At the r²SCAN level, Sn₂Rh₂Ba (P2₁/c) shows a volume of the unit cell of 510.8 Å³ and a number of atoms in the cell of 20. At the WC level, CdMgS₂ (R3̄m) shows a unit-cell volume (hexagonal axes) of 223.6 Å³, a number of formula units Z of 3 and a volume per atom of 18.63 Å³.